First-principles data

Crystal	Space group	Case	Method	Result
AgUF6	P42/mcm	-	r²SCAN+U	net magnetization 0.00 μ_B/atom
α-Ta2C	P-3m1	at 3 GPa	PBE	DOS within ~0.2 eV of EF 0.232 states/eV per atom; average band velocity magnitude at EF 4.512 10⁵ m/s